## LuAgCuZn3 [Amm2]
HSE06 hybrid DFT results
unit cell volume: 204.3 Å³
number of atoms in the cell: 12

## AcAs [Fm-3m, #225]
r²SCAN+rVV10 results
unit cell volume (Z = 4): 264.2 Å³

## PbFe7(SO4)8(OH)7·H2O [P1, #1]
r²SCAN+U+rVV10 results
unit cell volume (65 atoms): 691.6 Å³

## InScN2 [P4/mmm, #123]
SevenNet-l3i5 (machine-learned potential) results
unit-cell volume (4 atoms): 49.21 Å³

## Mo2ZrSe4Te2 [Cm, #8]
rVV10 results
cell volume (18 atoms): 440.0 Å³
volume per atom: 24.44 Å³

## Ca3Mg4Pt4 [Immm]
r2SCAN meta-GGA results
volume of the unit cell (Z = 2): 464.4 Å³
volume per atom: 21.11 Å³

## Sr3Na2Cl8 [C2/m, #12]
r²SCAN+rVV10 results
volume of the unit cell (26 atoms): 796.9 Å³

## rock salt CdO
r2SCAN meta-GGA results
unit cell volume: 104.2 Å³
number of formula units Z: 4

## CuAu-ordered InCuS2 [P-4m2, #115]
HSE06 hybrid DFT results
unit-cell volume: 85.78 Å³
number of atoms in the cell: 4
volume per atom: 21.45 Å³

## orthorhombic perovskite NbRbO3
SevenNet-l3i5 (machine-learned potential) results
unit-cell volume (Z = 2): 144.6 Å³

## Ti2InC [P63/mmc]
PW91 results
unit cell volume: 121.7 Å³
number of formula units Z: 2

## Ti2NiCoCa6O12 [R32, #155]
rigid-ion Morse (force field) results
unit cell volume (hexagonal axes, Z = 3): 802.0 Å³
volume per atom: 12.15 Å³

## LiIn2N2 [R-3m]
r²SCAN+rVV10 results
cell volume V (hexagonal axes, 15 atoms): 225.3 Å³

## InSb [Immm, #71]
DFT-LDA results
unit cell volume: 104.9 Å³
number of formula units Z: 2

## Zr3HfO8 [P2, #3]
SevenNet-0 (machine-learned potential) results
unit cell volume (12 atoms): 153.9 Å³

## Bi2Sb4SeTe8 [Cm, #8]
rVV10 results
conventional cell volume: 1026 Å³
number of atoms in the cell: 30
volume per atom: 34.20 Å³

## rock salt ThN
HSE06 hybrid DFT results
unit cell volume: 136.1 Å³
number of atoms in the cell: 8

## TlZnAsSe [R3m, #160]
r2SCAN meta-GGA results
unit cell volume (hexagonal axes, Z = 3): 322.8 Å³

## Sb2SeTe2 [C2/m, #12]
r²SCAN+D3(BJ) results
unit-cell volume: 309.4 Å³
number of atoms in the cell: 10

## Zn2ZrCu3 [P-3m1, #164]
SevenNet-0 (machine-learned potential) results
unit cell volume (6 atoms): 87.44 Å³

## Au2AgLiCl8 [P-1, #2]
SevenNet-0+D3(BJ) (machine-learned potential) results
cell volume: 276.5 Å³
number of atoms in the cell: 12

## NbCrO4 [I-4m2, #119]
DFT (PBEsol) results
volume of the unit cell: 141.9 Å³
number of atoms in the cell: 12

## RbLiF2 [C2/c]
DFT (PBE) results
cell volume V: 530.9 Å³
number of formula units Z: 8

## ZnSn2PbSe3S [P1, #1]
PET-OMat-S (machine-learned potential) results
unit cell volume (8 atoms): 230.4 Å³
volume per atom: 28.80 Å³